DFT results

## Si1 Te3 Tl2 (space group P-1), temperature: 600, bands: hse06, carriers: electrons, doping: 19
AMSET without the carriers' screening of phonons (r²SCAN's bands fitted to HSE06's, with spin-orbit coupling) results
n-type carrier mobility at 600 K computed with AMSET: 9 cm²/Vs
AMSET electron mobility along the second-best axis at 600 K: 7 cm²/Vs
polar optical phonon (POP) fraction of intrinsic electron scattering at 600 K: 91 %
Fröhlich scattering rate for electrons in the pristine material at 600 K: 242.4 per ps
electron mobility at n = 10¹⁹ cm⁻³ and 600 K (AMSET): 9 cm²/Vs
electrical conductivity at an electron concentration of 10¹⁹ cm⁻³ and 600 K (AMSET): 14 S/cm